First-principles data

HfZr2NbO8 (Pmm2) by PET-OMat-S (machine-learned potential) => volume of the conventional unit cell (12 atoms) 135.9 Å³
Cu2ZnSnSe2S2 (Cmm2) by WC => cell volume V (Z = 2) 344.5 Å³, volume per atom 21.53 Å³
Ta4CuNi2 (Cmmm) by DFT-PBEsol => unit cell volume 203.2 Å³, number of formula units Z 2
Mg3CdV4F16 (Immm) by r2SCAN+U => conventional cell volume 586.1 Å³, number of atoms in the cell 48
Cs2TeBrF6 (Fm-3m) by SevenNet-0 (machine-learned potential) => cell volume 1028 Å³, number of atoms in the cell 40, volume per atom 25.70 Å³
Cu4CdMgSn2S8 (P-42m) by PET-OMat-S (machine-learned potential) => volume of the unit cell 342.0 Å³, number of atoms in the cell 16
HfGe (Pnma) by r2SCAN+rVV10 => unit cell volume (Z = 4) 143.8 Å³, volume per atom 17.98 Å³
TaRuSi (Pnma) by DFT-r2SCAN => unit cell volume 175.1 Å³, number of formula units Z 4